Calculated properties

- AgHF₂ (P4/mbm), substitutional Cd impurity at the Ag site: a hydrogen-like model (on r2SCAN's band mass) (remark: a hydrogen-like estimate) dopant donor level below the conduction-band bottom 0.04 eV, defect's deepest level, from the nearer band edge 0.04 eV